crystal & symmetry & functional & shear modulus μ [GPa] & tensile modulus [GPa] & negative ratio of transverse to axial strain & calculated density [g/cm³] & modulus of hydrostatic compression [GPa] & elastic anisotropy (universal index) \\
\hline
NTaZr & P4/nmm & DFT-r2SCAN & 108 & 279 & 0.29 & 11 & 223 & 0.22 \\